Simulation summary

- MgPb5Se3S3 [P4/mmm]: PET-OMat-S (machine-learned potential) unit cell volume (12 atoms) 329.0 Å³
- Al2Se3 [P3m1]: r2SCAN+rVV10 volume of the conventional unit cell (Z = 1) 114.7 Å³
- K2TiSb2S6 [P-3]: r2SCAN+rVV10 conventional cell volume 281.5 Å³, number of atoms in the cell 11
- cubic perovskite SrNbO3 [Pm-3m]: DFT (PBEsol) volume of the unit cell 64.87 Å³, number of atoms in the cell 5